Computed values

We ran r²SCAN on V$_2$Ca$_3$O$_8$ in #12 and found that its volume of the unit cell (Z = 2) is 337.8 Å³. When InNiAu$_2$Co in #156 is calculated with GGA-PBEsol, the volume of the unit cell (5 atoms) is 83.67 Å³ and the volume per atom is 16.73 Å³. We ran r²SCAN on VIrO$_4$ in #30 and found that its volume of the unit cell is 121.7 Å³, its number of atoms in the cell is 12 and its volume per atom is 10.14 Å³. When Sr$_2$AlGeBi in #11 is calculated with PET-OMAD-S (machine-learned potential), the volume of the unit cell (Z = 2) is 318.3 Å³ and the volume per atom is 31.83 Å³. We ran PET-OMat-S (machine-learned potential) on Rh$_2$CrMg in #123 and found that its volume of the unit cell (Z = 1) is 57.45 Å³. When SnGeO$_2$ in #2 is calculated with vdW-DF3-opt2, the volume of the unit cell is 143.8 Å³, the number of formula units Z is 2 and the volume per atom is 17.98 Å³. We ran PET-OMAD-S (machine-learned potential) on Zn$_8$AuAg$_3$Zr$_4$ in #44 and found that its volume of the unit cell is 527.8 Å³ and its number of formula units Z is 2. We ran HSE on Nb$_3$ScO$_6$ in #167 and found that its volume of the unit cell (hexagonal axes) is 705.6 Å³ and its number of atoms in the cell is 60. When Pb$_2$IrBa$_5$ in #69 is calculated with r²SCAN, the volume of the unit cell (64 atoms) is 2595 Å³. We ran r²SCAN on CuThAsSe in #62 and found that its volume of the unit cell is 366.6 Å³, its number of formula units Z is 4 and its volume per atom is 22.91 Å³. When Sn$_2$CuAu in #164 is calculated with PET-OMAD-S (machine-learned potential), the volume of the unit cell (4 atoms) is 81.12 Å³. We ran r²SCAN on Sr2CaSn2 in C2/m and found that its volume of the unit cell is 714.6 Å³, its number of atoms in the cell is 20 and its volume per atom is 35.73 Å³. We ran GGA-PBEsol on Ca$_2$N$_2$Cl in #15 and found that its volume of the unit cell is 330.0 Å³, its number of formula units Z is 4 and its volume per atom is 16.50 Å³. We ran r²SCAN on Na3As-type Na$_3$Sb and found that its volume of the unit cell is 233.2 Å³ and its number of atoms in the cell is 8. When Ga3BN4 in P-43m is calculated with PET-OMAD-S (machine-learned potential), the volume of the unit cell is 78.17 Å³ and the number of formula units Z is 1. When C15 HfW2 in Fd-3m is calculated with MACE-MPA-0 (machine-learned potential), the volume of the unit cell (24 atoms) is 444.5 Å³.